DFT results

vdW-DF-cx predicts that Sb3Se2S [P-3m1] has a heat of formation of -0.22 eV per atom.
r²SCAN predicts that Ti6WSn [Amm2] has a heat of formation of -0.12 eV per atom.
r²SCAN predicts that Mn4BeAlB4 [I-4m2, no. 119] has a heat of formation of -0.35 eV per atom.
HSE06 predicts that Na2BrI [P4/mmm, no. 123] has a heat of formation of -1.59 eV per atom.
r²SCAN predicts that AuAlWO6 [P222, no. 16] has a heat of formation of -1.92 eV per atom.
r²SCAN predicts that Ba2AuP [Fm-3m] has a heat of formation of -1.06 eV per atom.
PET-OMAD-S+D3(BJ) (machine-learned potential) predicts that CsK2Au3As2 [R-3m, no. 166] has a heat of formation of -0.44 eV per atom.
r²SCAN predicts that RbSF5 [Pnma, no. 62] has a heat of formation of -2.13 eV per atom.
r²SCAN predicts that Ir2ZnSn2 [Pcca, no. 54] (nonmagnetic calculation) has a heat of formation of -0.20 eV per atom.
r²SCAN predicts that Hf5C3P2 [R-3m] has a heat of formation of -1.25 eV per atom.
r²SCAN gives Zn3BeSe4 [I-42m, no. 121] a heat of formation of -0.86 eV per atom.
r²SCAN gives CeMg2P2 [P-3m1] a heat of formation of -1.11 eV per atom.
r²SCAN predicts that NaIn4Se5 [I4/m] has a heat of formation of -0.73 eV per atom.
r²SCAN predicts that BeP2N4 [I-42d, no. 122] has a heat of formation of -0.72 eV per atom.
r²SCAN+U+rVV10 gives CuC2S2O6F6 [P-1] a heat of formation of -1.48 eV per atom.
r²SCAN predicts that Ti4MoC4N [R-3m, no. 166] has a heat of formation of -1.00 eV per atom.
rev-vdW-DF2 predicts that HfTi2S2Se4 [P3m1, no. 156] has a heat of formation of -1.32 eV per atom.
r²SCAN predicts that Sc6Ni2Ru [Immm, no. 71] has a heat of formation of -0.37 eV per atom.
rev-vdW-DF2 predicts that PdPtSn2S6 [Cm, no. 8] has a heat of formation of -0.42 eV per atom.
r²SCAN+rVV10 predicts that K2TlCu2Cl6 [P-1, no. 2] has a heat of formation of -1.36 eV per atom.
r²SCAN predicts that NiPtCu [I4mm, no. 107] has a heat of formation of -0.05 eV per atom.
PBEsol gives Cd5Se3Te2 [Immm, no. 71] a heat of formation of -0.37 eV per atom.
r²SCAN gives SbTe [Fm-3m, no. 225] a heat of formation of 0.04 eV per atom.
r²SCAN+rVV10 gives TlGaSe2 [I4/mcm, no. 140] a heat of formation of -0.67 eV per atom.